amorphous In74Si18Sn8 oxide by r2SCAN+rVV10 (remark: a learned potential made the glass; this method failed its lab check; its conductivities tend to be low) => κ$_{AF}$ at 100 K 0.410 W/m-K, κ$_{AF}$ at 150 K 0.530 W/m-K, κ$_{AF}$ at 200 K 0.611 W/m-K, κ$_{AF}$ at 250 K 0.666 W/m-K, κ$_{AF}$ at 400 K 0.752 W/m-K, κ$_{AF}$ at 500 K 0.777 W/m-K
amorphous Zr92La8 oxide by r2SCAN+rVV10 (remark: a learned potential made the glass; this method failed its lab check; its conductivities tend to be low) => κ$_{AF}$ at 600 K 1.16 W/m-K
a-TiTaBiO$_x$ (Ti:Ta:Bi = 56:25:19) by r2SCAN+rVV10 (remark: a learned potential made the glass; this method failed its lab check; its conductivities tend to be low) => κ$_{AF}$ at 600 K 0.970 W/m-K
a-Hf-Al-Si-O-N (cation ratio Hf:Al:Si = 68:17:15, N/(N+O) = 0.5) by r2SCAN+rVV10 (remark: a learned potential made the glass; this method failed its lab check; its conductivities tend to be low) => κ$_{AF}$ at 600 K 0.882 W/m-K
amorphous Zn47Sn37Ga16 oxide by r2SCAN+rVV10 (remark: a learned potential made the glass; this method failed its lab check; its conductivities tend to be low) => κ$_{AF}$ at 100 K 0.464 W/m-K, κ$_{AF}$ at 150 K 0.609 W/m-K, κ$_{AF}$ at 200 K 0.707 W/m-K, κ$_{AF}$ at 250 K 0.775 W/m-K, κ$_{AF}$ at 400 K 0.880 W/m-K, κ$_{AF}$ at 500 K 0.911 W/m-K
a-ZrLaSiYO$_x$ (Zr:La:Si:Y = 39:22:20:19) by r2SCAN+rVV10 (remark: a learned potential made the glass; this method failed its lab check; its conductivities tend to be low) => κ$_{AF}$ at 100 K 0.421 W/m-K, κ$_{AF}$ at 150 K 0.575 W/m-K, κ$_{AF}$ at 200 K 0.681 W/m-K, κ$_{AF}$ at 250 K 0.755 W/m-K, κ$_{AF}$ at 400 K 0.869 W/m-K, κ$_{AF}$ at 500 K 0.903 W/m-K
a-ZnGaGeO$_x$ (Zn:Ga:Ge = 66:17:17) by r2SCAN+rVV10 (remark: a learned potential made the glass; this method failed its lab check; its conductivities tend to be low) => κ$_{AF}$ at 100 K 0.462 W/m-K, κ$_{AF}$ at 150 K 0.591 W/m-K, κ$_{AF}$ at 200 K 0.673 W/m-K, κ$_{AF}$ at 250 K 0.728 W/m-K, κ$_{AF}$ at 400 K 0.811 W/m-K, κ$_{AF}$ at 500 K 0.835 W/m-K
amorphous Ga12Te88 by r2SCAN+rVV10 (remark: a learned potential made the glass; this method failed its lab check; its conductivities tend to be low) => κ$_{AF}$ at 100 K 0.127 W/m-K, κ$_{AF}$ at 150 K 0.131 W/m-K, κ$_{AF}$ at 200 K 0.133 W/m-K, κ$_{AF}$ at 250 K 0.133 W/m-K, κ$_{AF}$ at 400 K 0.134 W/m-K, κ$_{AF}$ at 500 K 0.134 W/m-K
a-Si-Al-O-N (cation ratio Si:Al = 89:11, N/(N+O) = 0.65) by r2SCAN+rVV10 (remark: a learned potential made the glass; this method failed its lab check; its conductivities tend to be low) => κ$_{AF}$ at 600 K 1.65 W/m-K
a-TaHfAlO$_x$ (Ta:Hf:Al = 55:27:18) by r2SCAN+rVV10 (remark: a learned potential made the glass; this method failed its lab check; its conductivities tend to be low) => κ$_{AF}$ at 600 K 0.863 W/m-K
a-Ge–Se (8 at.% Ge and 92 at.% Se) by r2SCAN+rVV10 (remark: a learned potential made the glass; this method failed its lab check; its conductivities tend to be low) => κ$_{AF}$ at 600 K 0.131 W/m-K
a-HfTaLaO$_x$ (Hf:Ta:La = 54:25:21) by r2SCAN+rVV10 (remark: a learned potential made the glass; this method failed its lab check; its conductivities tend to be low) => κ$_{AF}$ at 600 K 0.917 W/m-K
a-YHfZrO$_x$ (Y:Hf:Zr = 37:33:30) by r2SCAN+rVV10 (remark: a learned potential made the glass; this method failed its lab check; its conductivities tend to be low) => κ$_{AF}$ at 600 K 1.03 W/m-K
amorphous Ta52Ti21Ge20Nb7 oxide by r2SCAN+rVV10 (remark: a learned potential made the glass; this method failed its lab check; its conductivities tend to be low) => κ$_{AF}$ at 100 K 0.351 W/m-K, κ$_{AF}$ at 150 K 0.472 W/m-K, κ$_{AF}$ at 200 K 0.560 W/m-K, κ$_{AF}$ at 250 K 0.624 W/m-K, κ$_{AF}$ at 400 K 0.738 W/m-K, κ$_{AF}$ at 500 K 0.777 W/m-K
a-Hf-Al-O-N (cation ratio Hf:Al = 51:49, N/(N+O) = 0.14) by r2SCAN+rVV10 (remark: a learned potential made the glass; this method failed its lab check; its conductivities tend to be low) => κ$_{AF}$ at 600 K 1.10 W/m-K
amorphous Hf38La33Si29 oxide by r2SCAN+rVV10 (remark: a learned potential made the glass; this method failed its lab check; its conductivities tend to be low) => κ$_{AF}$ at 600 K 0.739 W/m-K
a-Si$_4$N (ρ = 2.373 g/cm³) by r2SCAN+rVV10 (remark: a learned potential made the glass; this method failed its lab check; its conductivities tend to be low) => κ$_{AF}$ at 100 K 0.432 W/m-K, κ$_{AF}$ at 150 K 0.587 W/m-K, κ$_{AF}$ at 200 K 0.677 W/m-K, κ$_{AF}$ at 250 K 0.732 W/m-K, κ$_{AF}$ at 400 K 0.806 W/m-K, κ$_{AF}$ at 500 K 0.826 W/m-K
a-InGaGeO$_x$ (In:Ga:Ge = 50:30:20) by r2SCAN+rVV10 (remark: a learned potential made the glass; this method failed its lab check; its conductivities tend to be low) => κ$_{AF}$ at 600 K 0.854 W/m-K
a-Ge–As–Se (21 at.% Ge, 46 at.% As and 33 at.% Se) by r2SCAN+rVV10 (remark: a learned potential made the glass; this method failed its lab check; its conductivities tend to be low) => κ$_{AF}$ at 100 K 0.139 W/m-K, κ$_{AF}$ at 150 K 0.149 W/m-K, κ$_{AF}$ at 200 K 0.153 W/m-K, κ$_{AF}$ at 250 K 0.156 W/m-K, κ$_{AF}$ at 400 K 0.158 W/m-K, κ$_{AF}$ at 500 K 0.159 W/m-K
a-Si$_{0.493}$B$_{0.288}$N$_{0.219}$:H (27 at.% H, ρ = 2.413 g/cm³) by r2SCAN+rVV10 (remark: a learned potential made the glass; this method failed its lab check; its conductivities tend to be low) => κ$_{AF}$ at 600 K 0.873 W/m-K
a-Si-Mg-O-N (cation ratio Si:Mg = 81:19, N/(N+O) = 0.09) by r2SCAN+rVV10 (remark: a learned potential made the glass; this method failed its lab check; its conductivities tend to be low) => κ$_{AF}$ at 100 K 0.479 W/m-K, κ$_{AF}$ at 150 K 0.688 W/m-K, κ$_{AF}$ at 200 K 0.834 W/m-K, κ$_{AF}$ at 250 K 0.939 W/m-K, κ$_{AF}$ at 400 K 1.12 W/m-K, κ$_{AF}$ at 500 K 1.19 W/m-K